{"compound": "MgZr2TiN4", "space_group": "R-3m, no. 166", "method": "MS2", "unit cell volume (hexagonal axes) [Å³]": 264.0, "number of formula units Z": 3}
{"compound": "Sr2Ca2Pt2Pd", "space_group": "R3m, no. 160", "method": "SOGGA11", "unit cell volume (hexagonal axes, 21 atoms) [Å³]": 588.5}
{"compound": "Cu3Ni", "space_group": "I4/mmm, no. 139", "method": "r²SCAN", "unit cell volume (8 atoms) [Å³]": 89.01}
{"compound": "In8P3As5", "space_group": "Pm, no. 6", "method": "PET-OMat-S+D3(BJ) (machine-learned potential)", "volume of the conventional unit cell [Å³]": 438.7, "number of formula units Z": 1, "volume per atom [Å³]": 27.42}
{"compound": "Mo6PtCu", "space_group": "Pm-3, no. 200", "method": "EAM (force field)", "unit-cell volume [Å³]": 125.8, "number of atoms in the cell": 8, "volume per atom [Å³]": 15.73}
{"compound": "LaReN3", "space_group": "R-3c, no. 167", "method": "optB86b-vdW", "unit cell volume (hexagonal axes, 30 atoms) [Å³]": 367.2}
{"compound": "Na2ScRuO6", "space_group": "I4/mmm", "method": "PET-OMat-S (machine-learned potential)", "unit cell volume (20 atoms) [Å³]": 246.9}
{"compound": "B2 FeSi", "method": "MS2", "volume of the conventional unit cell (Z = 1) [Å³]": 20.65}
{"compound": "rock salt CaTe", "method": "DFT-LDA", "unit cell volume (Z = 4) [Å³]": 240.8}
{"compound": "CuBO2", "space_group": "I-42d, no. 122", "method": "optB88-vdW", "unit cell volume [Å³]": 131.1, "number of formula units Z": 4}
{"compound": "Ba2SnBi2", "space_group": "Cmc21", "method": "r²SCAN+rVV10", "cell volume V [Å³]": 792.7, "number of formula units Z": 4}
{"compound": "FeSi-type RuSi", "space_group": "P213", "method": "PBE0", "unit-cell volume (8 atoms) [Å³]": 102.7}
{"compound": "Ti3GeO8", "space_group": "C222", "method": "r²SCAN+rVV10", "unit cell volume [Å³]": 266.6, "number of atoms in the cell": 24, "volume per atom [Å³]": 11.11}
{"compound": "MnCo6Al5", "space_group": "Cmmm, no. 65", "method": "r²SCAN", "volume of the unit cell [Å³]": 274.3, "number of atoms in the cell": 24}
{"compound": "Sr2LaGaS5", "space_group": "P-1, no. 2", "method": "r²SCAN", "unit cell volume (Z = 2) [Å³]": 463.1}
{"compound": "BeHg2Se2Te", "space_group": "Imm2, no. 44", "method": "PET-OMat-S (machine-learned potential)", "volume of the unit cell [Å³]": 330.1, "number of formula units Z": 2}
{"compound": "Cu2HfSe2S", "space_group": "P21/m", "method": "PET-MAD-S 1.6 (machine-learned potential)", "conventional cell volume (12 atoms) [Å³]": 241.8}
{"compound": "ZnBiAs", "space_group": "P1, no. 1", "method": "r²SCAN+rVV10", "unit cell volume (Z = 2) [Å³]": 148.4}
{"compound": "U4Al2C3", "space_group": "P4/mmm", "method": "GGA-PBE", "unit-cell volume [Å³]": 153.9, "number of atoms in the cell": 9, "volume per atom [Å³]": 17.10}
{"compound": "In32GeBi30Te", "space_group": "P4mm, no. 99", "method": "r²SCAN+rVV10", "unit cell volume (64 atoms) [Å³]": 1944}
{"compound": "PtAuAgZn", "space_group": "P4mm, no. 99", "method": "rSCAN", "volume of the unit cell [Å³]": 63.51, "number of atoms in the cell": 4}
{"compound": "Sc2GaAlO6", "space_group": "P-6m2", "method": "SevenNet-l3i5 (machine-learned potential)", "volume of the conventional unit cell (10 atoms) [Å³]": 109.7, "volume per atom [Å³]": 10.97}
{"compound": "MnIr2", "space_group": "Cmcm, no. 63", "method": "GGA-PBEsol", "remark": "not the ground state; doubtful", "cell volume V [Å³]": 154.7, "number of atoms in the cell": 12}
{"compound": "Lu2C", "space_group": "R-3m", "method": "GGA-PBE", "unit cell volume (hexagonal axes, Z = 3) [Å³]": 186.5, "volume per atom [Å³]": 20.72}
{"compound": "Ru2CuPtO8", "space_group": "Immm", "method": "PET-OMat-S (machine-learned potential)", "conventional cell volume [Å³]": 257.0, "number of atoms in the cell": 24}
{"compound": "BaMgO2", "space_group": "Pnma, no. 62", "method": "r²SCAN", "volume of the conventional unit cell (Z = 4) [Å³]": 238.6, "volume per atom [Å³]": 14.91}
{"compound": "BaRhIn3", "space_group": "Cmmm, no. 65", "method": "r²SCAN", "conventional cell volume [Å³]": 520.6, "number of atoms in the cell": 20}
{"compound": "Sc2RhGa", "space_group": "P4/mmm, no. 123", "method": "r²SCAN", "unit cell volume (Z = 1) [Å³]": 70.64}
{"compound": "RbHS", "space_group": "I4mm, no. 107", "method": "r²SCAN", "volume of the unit cell (Z = 2) [Å³]": 173.4, "volume per atom [Å³]": 28.90}
{"compound": "Hg3CrO6", "space_group": "P3121, no. 152", "method": "r²SCAN", "cell volume [Å³]": 451.5, "number of atoms in the cell": 30}
{"compound": "MgSc3Ni2", "space_group": "P4/mmm, no. 123", "method": "r²SCAN", "unit cell volume [Å³]": 110.0, "number of formula units Z": 1}
{"compound": "TiAl5TaMn2", "space_group": "Cm, no. 8", "method": "r²SCAN", "cell volume V [Å³]": 258.3, "number of formula units Z": 2}